DFT results

Rb2Mn(SO4)2·6H2O in P21/c was studied in r²SCAN+U, where its other spins edge below the valence band top equals 1.48 eV and its other spins edge above the conduction band bottom equals 0.13 eV.
Ba2PdPuO6 in R-3 was studied in r²SCAN+U, where its other spins edge below the valence band top equals 0.92 eV and its other spins edge above the conduction band bottom equals 0.25 eV.
Tl2NiVF6 in Fm-3m was studied in r²SCAN+U, where its other spins edge below the valence band top equals 2.59 eV and its other spins edge above the conduction band bottom equals 0.23 eV.
RbCeCl4 in Pnma was studied in r²SCAN+U, where its other spins edge below the valence band top equals 1.16 eV and its other spins edge above the conduction band bottom equals 0.88 eV.
C14H20CoN18S2 in P-1 was studied in r²SCAN+rVV10, where its other spins edge below the valence band top equals 0.45 eV and its other spins edge above the conduction band bottom equals 1.53 eV.
SrCuZnF6 in C2 was studied in r²SCAN+U, where its other spins edge below the valence band top equals 0.51 eV and its other spins edge above the conduction band bottom equals 2.10 eV.
Within r²SCAN+U+rVV10, Na2PbVCl6 in R3 is found to have an other spins edge below the valence band top of 1.73 eV and an other spins edge above the conduction band bottom of 0.36 eV.
Within r²SCAN+U+rVV10, MoP5O15 in P21/m is found to have an other spins edge below the valence band top of 0.00 eV and an other spins edge above the conduction band bottom of 1.51 eV.
FeZr6Cl15 in Im-3m was studied in r²SCAN+rVV10, where its other spins edge below the valence band top equals 0.04 eV and its other spins edge above the conduction band bottom equals 1.55 eV.
Within r²SCAN+rVV10, K4Sc3UTe8 in R-3m is found to have an other spins edge below the valence band top of 1.11 eV and an other spins edge above the conduction band bottom of 0.08 eV.
LiFeP3O9 in P212121 was studied in r²SCAN+U, where its other spins edge below the valence band top equals 1.65 eV and its other spins edge above the conduction band bottom equals 0.38 eV.
Within r²SCAN+U+rVV10, Na3Li3CrBr8 in C2/m is found to have an other spins edge below the valence band top of 1.91 eV and an other spins edge above the conduction band bottom of 2.21 eV.
Ca2FeAl2Si4BO16 in P-1 was studied in r²SCAN+U, where its other spins edge below the valence band top equals 0.00 eV and its other spins edge above the conduction band bottom equals 3.11 eV.
Ba2AuF6 in Cmce was studied in r2SCAN, where its other spins edge below the valence band top equals 1.43 eV and its other spins edge above the conduction band bottom equals 1.68 eV.
Within r2SCAN, RbGdF4 in P4/mmm is found to have an other spins edge below the valence band top of 0.25 eV and an other spins edge above the conduction band bottom of 0.61 eV.
In2CrF5 in P-1 was studied in r²SCAN+U, where its other spins edge below the valence band top equals 0.19 eV and its other spins edge above the conduction band bottom equals 0.70 eV.
Within r²SCAN+U, CeCmV2O8 in I-4m2 is found to have an other spins edge below the valence band top of 3.07 eV and an other spins edge above the conduction band bottom of 0.19 eV.
Within r²SCAN+U, KCo(HCO2)3 in C2/c is found to have an other spins edge below the valence band top of 0.12 eV and an other spins edge above the conduction band bottom of 0.89 eV.
Within r²SCAN+U+rVV10, Cs6Fe3Br14 in P1 is found to have an other spins edge below the valence band top of 0.79 eV and an other spins edge above the conduction band bottom of 0.65 eV.
RbAgIrF6 in C2 was studied in r2SCAN, where its other spins edge below the valence band top equals 0.22 eV and its other spins edge above the conduction band bottom equals 2.57 eV.
Within r2SCAN, Y3GeO7 in C2221 is found to have an other spins edge below the valence band top of 0.08 eV and an other spins edge above the conduction band bottom of 4.34 eV.
Mo2NCl7 in P-1 was studied in r²SCAN+U+rVV10, where its other spins edge below the valence band top equals 0.81 eV and its other spins edge above the conduction band bottom equals 0.62 eV.
Within r²SCAN+rVV10, C12H36Br2P4Tc in I-42m is found to have an other spins edge below the valence band top of 0.28 eV and an other spins edge above the conduction band bottom of 1.27 eV.
MgMnV4O12 in C2 was studied in r²SCAN+U, where its other spins edge below the valence band top equals 1.39 eV and its other spins edge above the conduction band bottom equals 0.04 eV.
KSr2PuO6 in P21/c was studied in r²SCAN+U, where its other spins edge below the valence band top equals 0.11 eV and its other spins edge above the conduction band bottom equals 0.20 eV.
Within r²SCAN+U, PbNiMo2O8 in P-3m1 is found to have an other spins edge below the valence band top of 0.14 eV and an other spins edge above the conduction band bottom of 0.05 eV.
LiSrTiF6 in Cc was studied in r²SCAN+U, where its other spins edge below the valence band top equals 4.63 eV and its other spins edge above the conduction band bottom equals 0.65 eV.
VOF in Pnma was studied in r²SCAN+U, where its other spins edge below the valence band top equals 2.22 eV and its other spins edge above the conduction band bottom equals 1.18 eV.
Within r²SCAN+rVV10, C20H28N4NiO14 in P-1 is found to have an other spins edge below the valence band top of 0.05 eV and an other spins edge above the conduction band bottom of 0.03 eV.
KV6O11 in P21 was studied in r²SCAN+U, where its other spins edge below the valence band top equals 2.19 eV and its other spins edge above the conduction band bottom equals 0.78 eV.
Within r²SCAN+rVV10, Li3CeY2Te6 in C2/m is found to have an other spins edge below the valence band top of 0.56 eV and an other spins edge above the conduction band bottom of 0.06 eV.
Within r²SCAN+U, La2ScTiO6 in P21/c is found to have an other spins edge below the valence band top of 3.01 eV and an other spins edge above the conduction band bottom of 0.28 eV.